DFT results

DFT-PBEsol predicts that C2 Ta3 Ti1 (space group P3m1) has a cell volume (Z = 1) of 80.34 Å³. DFT-r2SCAN predicts that Rb4PbO4 (space group P-1) has a volume of the conventional unit cell (Z = 2) of 421.6 Å³. r²SCAN+rVV10 gives Tl2BeCl4 (space group P21/m) a unit cell volume of 362.6 Å³ and a number of atoms in the cell of 14. DFT-HSE06 gives B6 Ba2 H4 O13 (space group P2₁) a unit cell volume of 501.5 Å³ and a number of atoms in the cell of 50. DFT-r2SCAN predicts that Na2 O6 Ru1 V1 (space group Fm-3m) has a cell volume V (40 atoms) of 426.0 Å³. r²SCAN+rVV10 predicts that Bi3 N1 Sr5 (space group I4/mcm) has a unit cell volume of 1204 Å³, a number of formula units Z of 4 and a volume per atom of 33.44 Å³. DFT-r2SCAN gives C4 N1 Zr5 (space group R-3m) a unit-cell volume (hexagonal axes) of 387.0 Å³, a number of formula units Z of 3 and a volume per atom of 12.90 Å³. PET-OMat-S (machine-learned potential) predicts that Cs3 K1 Sc4 Te8 (space group Imm2) has a unit cell volume of 1145 Å³ and a number of formula units Z of 2. r²SCAN+rVV10 gives Cs8Cu16V7WSe32 (space group P1) a volume of the conventional unit cell (64 atoms) of 1655 Å³ and a volume per atom of 25.86 Å³. DFT-r2SCAN gives Mn1 Si1 Y1 (space group P4/nmm) a cell volume V of 115.9 Å³, a number of atoms in the cell of 6 and a volume per atom of 19.32 Å³. DFT (LDA) predicts that As2 Ta1 (space group P-1) has a unit-cell volume (6 atoms) of 103.9 Å³. DFT-r2SCAN predicts that Fr1 O2 Sm1 (space group R-3m) has a unit-cell volume (hexagonal axes, Z = 3) of 243.7 Å³. DFT-PBEsol gives Mo1 W2 (space group I4/mmm) a unit cell volume (6 atoms) of 93.45 Å³. DFT-PBEsol gives Hf1 O8 V3 (space group C222) a unit cell volume (24 atoms) of 273.7 Å³. DFT-PBEsol predicts that Bi1 La2 Sb1 Y2 (space group Imma) has a volume of the conventional unit cell (Z = 4) of 737.4 Å³ and a volume per atom of 30.73 Å³. r²SCAN+rVV10 predicts that Y2NiBi4 (space group P4/nmm) has a cell volume V (Z = 2) of 370.4 Å³. DFT-PBE gives cubic CuCr₂O₄ a conventional cell volume of 586.7 Å³ and a number of atoms in the cell of 56. DFT-r2SCAN gives Fe2 Hf3 Ni1 (space group I4/mmm) a unit cell volume (24 atoms) of 369.9 Å³. rev-vdW-DF2 gives GeSc2S2Te2 (space group R3m) a conventional cell volume (hexagonal axes) of 552.2 Å³ and a number of formula units Z of 3. DFT-PBE gives Mg3 S2 Se1 (space group P-3m1) a cell volume (Z = 1) of 112.8 Å³. DFT-PBEsol gives Al1 O6 Sb2 Sc1 (space group R3m) a volume of the conventional unit cell (hexagonal axes) of 384.4 Å³ and a number of formula units Z of 3. SevenNet-l3i5 (machine-learned potential) predicts that Sc4AlGaN6 (space group C2/m) has a volume of the conventional unit cell (24 atoms) of 257.0 Å³. PET-OMat-S (machine-learned potential) predicts that Ag2 Co1 Cu6 Ni6 (space group Fmm2) has a volume of the conventional unit cell of 726.9 Å³ and a number of formula units Z of 4. DFT-r2SCAN predicts that BaMoW2Se3 (space group P21/m) has a cell volume V of 319.6 Å³ and a number of atoms in the cell of 14. RPBE gives L12 HfRh₃ a volume of the conventional unit cell (Z = 1) of 62.96 Å³. PBE0 predicts that Ba2 O6 Ta1 Tl1 (space group Fm-3m) has a conventional cell volume (40 atoms) of 594.4 Å³ and a volume per atom of 14.86 Å³. DFT-r2SCAN gives Pd2Cu5Al (space group Pbam) a conventional cell volume of 201.8 Å³ and a number of formula units Z of 2. DFT-r2SCAN gives Al2 C2 Th3 (space group I4/mmm) a unit cell volume of 295.0 Å³ and a number of atoms in the cell of 14. PBE+D3 gives Ba3Dy2P4S16 (space group Pbcn) a volume of the unit cell of 2419 Å³, a number of atoms in the cell of 100 and a volume per atom of 24.19 Å³. DFT-HSE06 predicts that In3 Mg1 Sr1 (space group F222) has a unit cell volume of 562.5 Å³, a number of formula units Z of 4 and a volume per atom of 28.12 Å³. MACE-MPA-0 (machine-learned potential) predicts that Ag3Cu7 (space group P4/mmm) has a unit cell volume of 138.9 Å³ and a number of formula units Z of 1. DFT-r2SCAN gives Si1 Ta1 (space group P2₁3) a cell volume of 126.2 Å³ and a number of formula units Z of 4.